DFT results

BaSi6ON8 in Pnnm
functional: G₀W₀@r2SCAN, before the exciton
calculated G₀W₀ quasiparticle gap (excitonic effects neglected): 5.66 eV